La$_{3}$SmN$_{4}$ (P2/c) by r²SCAN → E$_{form}$ -1.6 eV per atom
C10H12CoN2O8S2 (C2/c) by r²SCAN+rVV10 → E$_{form}$ -0.5 eV per atom
CsK2Cl3 (Immm) by vdW-DF-C09 (remark: doubtful: it includes the strain energy of another functional's geometry) → E$_{form}$ -2.3 eV per atom
AlMo3O6 (R-3) by r²SCAN → E$_{form}$ -2.2 eV per atom